Simulation summary

When Cu5Au6Al [P2/m, no. 10] is calculated with r²SCAN, the resistivity times mean free path along worst axis is 9.92 ×10⁻¹⁶ Ω m².
When TmRh2Ge2 [I4/mmm, no. 139] is calculated with r²SCAN, the resistivity times mean free path along worst axis is 20.4 ×10⁻¹⁶ Ω m².
We ran r²SCAN on Ca3Ni4Cu2 [C2/m, no. 12] and found that its resistivity times mean free path along worst axis is 26.1 ×10⁻¹⁶ Ω m².
We ran r²SCAN on Pt8Zn2As [P4/mmm, no. 123] and found that its resistivity times mean free path along worst axis is 12.1 ×10⁻¹⁶ Ω m².
When Y3Co3Si7 [Amm2, no. 38] is calculated with r²SCAN, the resistivity times mean free path along worst axis is 43.9 ×10⁻¹⁶ Ω m².
When Sc3Ag4 [I4/mmm] is calculated with r²SCAN, the resistivity times mean free path along worst axis is 46.3 ×10⁻¹⁶ Ω m².
When Hf3PtCu2 [P-3m1, no. 164] is calculated with r²SCAN, the resistivity times mean free path along worst axis is 17.9 ×10⁻¹⁶ Ω m².
We ran r²SCAN+rVV10 on Ba2RhPdBi4 [Amm2] and found that its resistivity times mean free path along worst axis is 61.5 ×10⁻¹⁶ Ω m².
When Pt9ZnIn2 [P4/mmm, no. 123] is calculated with r²SCAN, the resistivity times mean free path along worst axis is 13.9 ×10⁻¹⁶ Ω m².
When Ca2IrSi [Amm2, no. 38] is calculated with r²SCAN, the resistivity times mean free path along worst axis is 87.9 ×10⁻¹⁶ Ω m².
We ran r²SCAN on Mg3Au4Al2 [C2/m, no. 12] and found that its resistivity times mean free path along worst axis is 12.1 ×10⁻¹⁶ Ω m².
We ran r²SCAN on YZrPb [P4/nmm, no. 129] and found that its resistivity times mean free path along worst axis is 83.2 ×10⁻¹⁶ Ω m².